Tl2Ti2O7 in #227
functional: r2SCAN
cell volume per atom: 11.8 Å3/atom